Computed values

[LAK] Ir8Te5S7 (P1, #1): median photon energy of the optical transitions = 2.637 eV
[rev-vdW-DF2] tin monoselenide (P2_1/m, #11): median photon energy of the optical transitions = 1.983 eV
[TASK] BaSr3O8 (Pmm2), +3.38% shear strain between [001] and [100]: median photon energy of the optical transitions = 11.72 eV
[DFT (PBEsol)] Ga2Al4P5As (P3m1, #156), biaxially strained by -4.5% in the (0001) plane: median photon energy of the optical transitions = 4.643 eV, strain energy per atom = 52.64 meV/atom, mean in-plane stress (negative in compression) = -9.482 GPa
[G0W0+BSE] Ca3As2 (P63/mmc): median photon energy of the optical transitions = 4.026 eV
[HSE06+BSE] LuAP (R3m, #160): median photon energy of the optical transitions = 8.661 eV